Calculated properties

C15H9NO4 (space group P-1) by r2SCAN+rVV10 → energy separation between the two highest valence bands 0.23 eV